Calculated properties

| Crystal | Symmetry | System | Theory | Remark | Result |
|---|---|---|---|---|---|
| SrCu2GeS4 | P3221 | (10-10) surface, ending in half a plane of S over S and Cu and, on the other side, ending in half a plane of S over Ge | r2SCAN meta-GGA | - | avg. surface energy γs 0.62 J m⁻²; unoccupied surface-state position below the conduction band edge 0.33 eV; directionally averaged mean tensile surface stress f 0.2 N/m |
| CdCl6Mn | R-3m | - | r²SCAN+U+rVV10 | - | splitting between the top valence band and the next same-spin band 0.00 eV |
| CuPdSn2 | P2_1/m | - | r2SCAN meta-GGA | - | free-carrier plasma energy without interband screening 6.31 eV; smallest principal Drude plasma energy ħω_p 5.28 eV; energy of the lowest plasmon mode 14.06 eV; localized surface plasmon resonance quality factor −ε1/ε2 at 633 nm 0.79; solar energy absorption of an opaque layer 26 %; T_lum (film thickness 10 nm) 21 % |
| NdOSbZn | P4/nmm | - | HSEsol | - | volume per atom 20 Å^3/atom |
| CrNO5Ta2 | P2_1 | - | HSE06 hybrid DFT | - | calculated energy band gap 2.9 eV |
| SrAgZn2Ge | Imm2 | - | r2SCAN meta-GGA | metallic, and in good metals electrons carry most of the heat | Pugh's ratio B/G 2.03; longitudinal acoustic velocity 4.06 km/s; shear-wave speed cs 2.21 km/s; vm 2.47 km/s; ΘD 268 K; lower limit of lattice thermal conductivity 0.63 W m⁻¹ K⁻¹ |
| H4K2Mg | I4/mmm | T/K = 300 | r2SCAN meta-GGA | - | v_median of heat carriers along the axis of largest κ 2.8 km/s; median lifetime of heat-carrying phonons along the direction of highest thermal conductivity 23 ps |
| ZrRu2Sb | P4/mmm | - | MS2 | - | volume per atom 17 Å^3/atom |
| hexagonal La2O2S | - | - | HSE06 hybrid DFT | - | net magnetization 0.0 μB/atom |
| Fe4Pd15V | P4/mmm | - | r2SCAN meta-GGA | - | resistivity × MFP, worst axis 39.9 ×10⁻¹⁶ Ω m²; current spin polarization 24 % |
| Sb2Ta | I4/mmm | lattice parameters set to HfSb2 values | MS1 | - | mean density of states in a window of roughly ±0.2 eV centred on EF 0.522 states/eV per atom |
| La2BiH3 | C2/m | - | r2SCAN meta-GGA | - | formation energy per atom -0.9 eV per atom |